Simulation summary

crystal; space group; method; remark; total spin moment [μB per formula unit]
MoVRbCl₆; #156; r²SCAN+U; -; 6.00
TcK₆As₄; #186; r2SCAN; -; 1.00
Co₆TaTi; #225; r2SCAN; -; 4.65
wurtzite BeSe; P63mc; HSE06; -; 0.00
V₃Al₂SiO₈; #38; r²SCAN+U; -; 0.00
CuNi₂Co; #10; optB88-vdW; another spin order may be lower; 2.59
NiCu; P4/nmm; r2SCAN; -; 0.59
InIrRuZr; #216; r²SCAN+rVV10; -; 0.00
skutterudite Ru₄EuP₁₂; -; HSE06; -; 6.78
MnRe₄; #166; r2SCAN; -; 0.00
Cs₅I₄Br; #38; r²SCAN+rVV10; -; 0.00
Bi₄CoFe₄; #87; r2SCAN; another spin order may be lower; 12.38
Ni₇PdFe₄; #2; WC; -; 16.03
Rh₂Te₃O₉; #9; r2SCAN; -; 0.00
Bi₃Cd₂MnS₆; #12; LDA; not the ground state; 2.90
Rh₄Fe₃Sb; #123; r2SCAN; -; 0.00
SnAgNa₂; #216; r2SCAN; -; 0.00
LiNbO3-type ZnGeO3; R3c; r²SCAN+rVV10; -; 0.00
trirutile Ta₂NiO₆; -; r²SCAN+rVV10; other calculations of this phase find no net moment; 2.00
NiCo₂Cl₅Br; #8; PBEsol; another spin order may be lower; 8.00
cadmium thiogallate (Ga₂CdS₄); -; r²SCAN+rVV10; -; 0.00
Ga₂Nb₃TaC₂; #156; r2SCAN; -; 0.00
CuSrSb₂; #129; PBE; -; 0.00
ScFeAl; Amm2; r2SCAN; -; 1.69
GaCoSc₂; #123; PBEsol; other calculations of this phase find no net moment; 0.54
FeIr₄; #166; AM05; another spin order may be lower; 2.59
AuDyGe; #186; r2SCAN; 4f moments left out; 0.00
Mn₅S₈; #216; r2SCAN; -; 9.00
FeLi₃As₂O₈; #15; r2SCAN; another spin order may be lower; 5.01
Er₃SmS₆; #11; r2SCAN; 4f moments left out; 0.00
CoCdF₄; #123; LDA; -; 0.00
Fe₃N₄; #227; AM05; another spin order may be lower; 2.73